| compound | space group | system | functional | remark | result |
|---|---|---|---|---|---|
| C4H12CaO10 | #2 | conduction electrons | HSE06 + spin-orbit coupling | The electrons are so heavy that they may hop rather than move in bands, which the calculation assumes | 600 K Seebeck coefficient when doped to 1e+18 carriers per cubic centimeter -747 μV K⁻¹; 600 K Seebeck coefficient when doped to 1e+19 carriers per cubic centimeter -549 μV K⁻¹; 600 K Seebeck coefficient when doped to 1e+20 carriers per cubic centimeter -351 μV K⁻¹; 600 K Seebeck coefficient when doped to 1e+21 carriers per cubic centimeter -155 μV K⁻¹ |
| CaPb2O2Cl2 | C2/m | - | r²SCAN+rVV10 | - | Ca–O nearest-neighbor distance 2.26 angstrom; Pb–O nearest-neighbor distance 2.28 angstrom; Ca–Cl nearest-neighbor distance 2.73 angstrom |
| AuIn2Te | #31 | - | r²SCAN+rVV10 | - | resistivity × MFP, worst axis 57.2 ×10⁻¹⁶ Ω m² |
| ordered Mg0.5Cd2.5As2 | #61 | - | r²SCAN+rVV10 | - | magnetic moment 0.00 μ_B/atom |
| MgAg5Au5 | P-1 | - | DFT (r2SCAN) | - | resistivity × MFP, worst axis 17.7 ×10⁻¹⁶ Ω m² |
| Pt2Sb | #36 | - | DFT (r2SCAN) | - | imaginary part of the dielectric constant due to interband transitions at 3 eV 16; imaginary part of the dielectric constant due to interband transitions at 5 eV 8.9 |
| Na4Ce3BiS8 | #166 | - | DFT (r2SCAN) | - | me* (∥ ab) 4.4 m_0; electron effective mass along the c axis 26 m_0 |
| HfTiO4 | P-1 | O vacancy, site 2i at 0.29 0.04 0.38, in the growth that favours it most | r²SCAN with HSE06 band edges | further charges may be stable | defect formation energy E^f for a mid-gap Fermi level -0.55 eV |